Simulation summary

1. Ni₃Ti(PO₄)₄ [Pm]: HSE06 theoretical band-gap energy 0.7 eV
2. MgBeWMoN4 [R3m]: r2SCAN theoretical band-gap energy 0.3 eV